Calculated properties

r2SCAN predicts that BaZnOS [P63mc] has a cell volume V of 171.7 Å³ and a number of atoms in the cell of 8.

r2SCAN gives Ti3SnC (titanium tin carbide) [Cmcm, no. 63] a cell volume V of 308.4 Å³ and a number of formula units Z of 4.

PBE predicts that LaScAl2O6 [R32] has a cell volume V (hexagonal axes) of 316.7 Å³ and a number of atoms in the cell of 30.

PET-OMAD-S (machine-learned potential) gives BePbSb2 (beryllium lead antimonide) [I-42d, no. 122] a cell volume V of 457.1 Å³ and a number of formula units Z of 4.

r2SCAN gives intermetallic Ti3Ru2Ir [P-3m1, no. 164] a cell volume V (6 atoms) of 87.06 Å³.

PBE gives Hf2ZrRuN4 (hafnium zirconium ruthenium nitride) [Pmmm, no. 47] a cell volume V of 91.16 Å³ and a number of atoms in the cell of 8.

r²SCAN-L predicts that intermetallic NiAl5 [C2/m, no. 12] has a cell volume V of 172.6 Å³, a number of atoms in the cell of 12 and a volume per atom of 14.39 Å³.

r2SCAN gives antifluorite Mg2Si a cell volume V (12 atoms) of 254.6 Å³.

LDA predicts that ilmenite-type MgSiO3 has a cell volume V (hexagonal axes) of 258.4 Å³ and a number of atoms in the cell of 30.

PET-OMAD-S (machine-learned potential) predicts that Sc3Ta3Ga2N2 (scandium tantalum gallium nitride) [Amm2, no. 38] has a cell volume V of 301.2 Å³, a number of formula units Z of 2 and a volume per atom of 15.06 Å³.

HSE12s predicts that Sc3Ir3Co3AlIn2 [Imm2, no. 44] has a cell volume V (24 atoms) of 361.6 Å³.

MACE-MPA-0 (machine-learned potential) predicts that B20 RuSi has a cell volume V of 105.3 Å³, a number of atoms in the cell of 8 and a volume per atom of 13.16 Å³.

HISS gives Ca3Li2Zn2P4 (calcium lithium zinc phosphide) [P-3m1, no. 164] a cell volume V (11 atoms) of 210.3 Å³.

PET-OMat-S (machine-learned potential) predicts that Pb2SnZnSe4 (lead tin zinc selenide) [Pm, no. 6] has a cell volume V of 263.6 Å³ and a number of atoms in the cell of 8.

PBEsol predicts that Lu2ZrN3 (lutetium zirconium nitride) [P-3m1, no. 164] has a cell volume V (Z = 1) of 74.92 Å³.

PBEsol gives In2GaAlSe6 (indium gallium aluminum selenide) [Cm, no. 8] a cell volume V of 483.1 Å³ and a number of formula units Z of 2.

r2SCAN predicts that BaSc6Te8 [P2/m] has a cell volume V of 453.6 Å³, a number of formula units Z of 1 and a volume per atom of 30.24 Å³.

PBEsol predicts that Pd2Ga3 [C2/m] has a cell volume V of 160.9 Å³, a number of formula units Z of 2 and a volume per atom of 16.09 Å³.

r2SCAN predicts that ZnSe (zinc selenide) [Fm-3m, no. 225] has a cell volume V of 150.3 Å³ and a number of atoms in the cell of 8.

PET-OMat-S (machine-learned potential) predicts that intermetallic Ag3Co [I4/mmm, no. 139] (remark: not the ground state) has a cell volume V (8 atoms) of 130.6 Å³ and a volume per atom of 16.32 Å³.

PBEsol gives NbRu3Si4 [R3] a cell volume V (hexagonal axes) of 324.2 Å³, a number of atoms in the cell of 24 and a volume per atom of 13.51 Å³.

SevenNet-0 (machine-learned potential) predicts that intermetallic NbWRu2Co2 [Imm2, no. 44] has a cell volume V of 165.1 Å³, a number of formula units Z of 2 and a volume per atom of 13.76 Å³.

PBEsol predicts that intermetallic Mn8Co10NiPd [I4/mmm, no. 139] has a cell volume V of 446.2 Å³ and a number of formula units Z of 2.

r2SCAN predicts that ScCo3Al2 [P4/mmm] has a cell volume V (6 atoms) of 74.61 Å³.

r2SCAN gives intermetallic Y2PtGa [P21/m, no. 11] a cell volume V (Z = 2) of 183.4 Å³ and a volume per atom of 22.92 Å³.

r²SCAN+rVV10 gives L21 Ni2MnIn a cell volume V of 216.2 Å³ and a number of formula units Z of 4.

r²SCAN+rVV10 gives ZnTeO4 [P21/c, no. 14] a cell volume V of 133.9 Å³ and a number of formula units Z of 2.

r2SCAN predicts that La2Co3AgSi4 (lanthanum cobalt silver silicide) [C222, no. 21] has a cell volume V (20 atoms) of 342.2 Å³.

r2SCAN predicts that Sr2RhCd [Fm-3m] has a cell volume V (16 atoms) of 436.6 Å³.

r²SCAN+rVV10 predicts that TiZrVTe6 (titanium zirconium vanadium telluride) [Cm, no. 8] has a cell volume V (18 atoms) of 506.5 Å³.

HSE06 gives InGaAl4P2Sb4 [Cm] a cell volume V of 645.6 Å³ and a number of atoms in the cell of 24.

PET-MAD-S 1.6 (machine-learned potential) predicts that K2CdF2Cl2 [I4/mmm, no. 139] has a cell volume V of 364.8 Å³, a number of atoms in the cell of 14 and a volume per atom of 26.05 Å³.